Computed values

| formula | space group | method | result |
|---|---|---|---|
| HfTiIr2Si4 | Pm | PET-MAD-S 1.6 (machine-learned potential) | volume of the conventional unit cell 119.0 Å³; number of formula units Z 1 |
| Bi2Si2O7 | C2/m | B3LYP | volume of the conventional unit cell 314.6 Å³; number of formula units Z 2; volume per atom 14.30 Å³ |